Calculated properties

PdSe2 (space group C2/c), electrons; HSE06 with spin–orbit coupling; maximum power factor per unit relaxation time (PF/τ) at 300 K: 20 ×10¹⁰ W/(m K² s); maximum power factor per unit relaxation time (PF/τ) at 600 K: 53 ×10¹⁰ W/(m K² s); maximum power factor per unit relaxation time (PF/τ) at 900 K: 88 ×10¹⁰ W/(m K² s)